Formula; Symmetry; Theory; Result
Sc4Au3Sn; R-3m, rhombohedral; r²SCAN; unit cell volume (hexagonal axes, Z = 3) 489.4 Å³
KYPo2; P63/mmc, hexagonal; r²SCAN; volume of the conventional unit cell (8 atoms) 307.2 Å³